DFT results

Calculations on monoclinic TlBiP₂Se₆ in P2₁/c with r2SCAN+rVV10 yield an electron DOS effective mass of 2.0 m_0, a conduction band effective density of states N_c at 300 K of 7.4e+19 cm⁻³, an energy separation to the next conduction band of 0.05 eV, a hole effective mass m_h* of 1.0 m_0, a hole density-of-states effective mass of 1.8 m_0 and an effective density of states at the valence band edge at 300 K of 6e+19 cm⁻³.

With r2SCAN+rVV10, we obtain for non-crystalline AgAsSbSe (atomic ratio Ag:As:Sb:Se = 15:15:20:50) (remark: a learned potential made the glass; its conductivities tend to be high) a Cahill-Watson-Pohl minimum thermal conductivity at T = 300 K of 0.31 W/mK, a κ_min (Cahill-Pohl, high-T limit) of 0.31 W/mK, a longitudinal elastic wave speed of 2.53 km/s and a shear-wave velocity V_S of 1.29 km/s.

With r2SCAN+rVV10, we obtain for the (010) surface of triclinic CrH₁₆C₈O₂Br₂ in P1̄ (terminated by a half-occupied layer of H over a half-occupied layer of H and HC, from the bulk band edges) a surface EA of 1.96 eV.

With r2SCAN+rVV10, we obtain for a P4₂/mmc PtS (100)/Fd3̄m Ge (111) junction an ideal work of separation (W_sep) of 1.73 J m-2, a shortest film–substrate distance of 2.43 Å and an interface dipole Δ of -0.138 eV.

Calculations on orthorhombic WTi₃O₈ in Immm ((001) plane strained biaxially by +2.4%) with DFT (PBEsol) (remark: doubtful: the average over energy may be far from the value at the Fermi level itself, and can even change the other way) yield a density of states within about 0.4 eV of the Fermi energy of 0.575 states/eV per atom.

With r2SCAN meta-GGA, we obtain for Gd2NCl3 in Pbcn (at 300 K) a size of cubic forces relative to harmonic forces in per cent for classical thermal motion of 16, a % of heat-carrying phonon scattering from 4ph processes of 10 and a percentage contribution of tunneling to thermal conductivity of 16.

Calculations on cubic ordered GaSb₀.₂₅As₀.₇₅ in P4̄3m with r2SCAN+rVV10 yield a calculated VBM–CBM gap of 0.46 eV. In experiments on GaSb0.25As0.75 (alloy, F-43m), the band gap is 1.08 eV (film, 300 K, photoemission).

Calculations on Fm-3m RbF(100) on I4/mmm Rb2HgO2(001), fit 2 with r2SCAN+rVV10 with HSE06 band edges yield a ΔE_v (RbF relative to Rb₂HgO₂) of -3.38 eV and a ΔE_c (RbF relative to Rb₂HgO₂) of 0.969 eV.

Calculations on Bi4SiTe7 in P-3m1 with r2SCAN+rVV10 yield a ⟨V_Bader⟩(Bi) of 27.1 Å^3, a ⟨V_Bader⟩(Si) of 19.4 Å^3 and a ⟨V_Bader⟩(Te) of 38.5 Å^3.

With DFT-LDA, we obtain for tetragonal AuInS₂ in P4̄m2 a minimum optical phonon frequency ω_min at the Γ point (imaginary modes negative) of -27.13 1/cm.

With HSE06 hybrid DFT, we obtain for a substitutional Cl impurity at the O site in trigonal SrCa₂O₃ in P3̄m1 (at (0, 0, 0.5) on the 1b Wyckoff position) a (1+/0) thermodynamic transition level above the valence band edge of 4.97 eV and a donor ionization energy (1+/0) of 0.03 eV.

Calculations on the Ga₀.₄₃₇₅Al₀.₅₆₂₅N–GaN heterointerface on GaN(0001) with HSE06 + SOC (remark: this method failed a lab check: barrier for holes) yield a ΔE_v (Ga0.4375Al0.5625N relative to GaN) of -0.347 eV.

Calculations on orthorhombic ordered Ba₀.₅Ca₀.₅TiO₃ in Amm2 (T/K = 300) with r2SCAN meta-GGA yield a phonon frequency at 50% of cumulative κ_lat (grain size 100 nm) of 95 1/cm and a phonon frequency at 90% of cumulative κ_lat (grain size 100 nm) of 379 1/cm.

Calculations on monoclinic LaLu₃N₂Se₂F₂ in Cm ((010) plane strained biaxially by +0.5%) with HSE06 hybrid DFT yield a calculated direct band gap of 2.702 eV.

Calculations on tetragonal Cu₂AuGeS₄ in I4̄2m with r2SCAN meta-GGA yield a ρλ along the worst axis of 27.5 ×10⁻¹⁶ Ω m².

Calculations on hexagonal elpasolite Cs2NaAlF6 in R-3m with r2SCAN shifted to the HSE06 gap yield a direct optical absorption onset E_onset at 1 μm⁻¹ of 9.47 eV, a calculated absorption edge offset above E_g of 0.26 eV, a direct optical absorption onset E_onset at 10 μm⁻¹ of 10.17 eV, a direct-transition absorption coefficient α(589 nm) of 0.00 per μm and a η_max of an ideal 0.5 μm thick solar cell (direct transitions only) of 0.0 %.

With r2SCAN meta-GGA, we obtain for monoclinic Ca₂RhGe₂ in C2/m a real part of the dielectric constant at a wavelength of 633 nm of 5.4 and an ε_2 at 633 nm of 15.

Calculations on trigonal Rb₃LuSb₂O₆ in P3̄m1 with r2SCAN shifted to the HSE06 gap yield a long-wavelength refractive index of 1.87, a clamped-ion dielectric permittivity ε(∞) of 3.48, a refractive index at 589 nm of 1.92, a long-wavelength Δn of 0.072, a Δn(589 nm) of 0.088 and an Abbe number of 22.

Calculations on monoclinic K₃In₂GaO₆ in C2/m with SevenNet-l3i5 (machine-learned potential) yield a minimum optical phonon frequency ω_min at the Γ point (imaginary modes negative) of 98.77 1/cm.

Calculations on IrRh2Co3Ni2 in C2/m with PBEsol+DMFT yield a largest lasting magnetic moment of any d shell in the paramagnetic regime of 1.001 Bohr magnetons, a largest equal-time local magnetic moment of any d shell of 1.707 Bohr magnetons and a quasiparticle mass renormalization of 2.162.

Calculations on orthorhombic Ba₂HoInS₅ in Cmc2₁ with r2SCAN+rVV10 yield an electron DOS effective mass of 0.36 m_0, a conduction band effective density of states N_c at 300 K of 5.5e+18 cm⁻³, an energy separation to the next conduction band of 0.31 eV, a hole effective mass m_h* of 1.4 m_0, a hole density-of-states effective mass of 1.7 m_0 and an effective density of states at the valence band edge at 300 K of 5.6e+19 cm⁻³.

Calculations on orthorhombic AlNbO₄ (aluminium niobate) in Pnc2 with r2SCAN meta-GGA yield an electron effective mass m* of 5.30 m_0.

Calculations on Ta3PdIr2 in P4/mmm with MACE-MPA-0 (machine-learned potential) (remark: without LO-TO splitting) yield a highest-frequency Γ mode without LO–TO splitting of 181 1/cm.

With r2SCAN+rVV10, we obtain for Ge4Te3Se in Pm a shear modulus of elasticity of 16 GPa and a Young's modulus of elasticity of 39 GPa.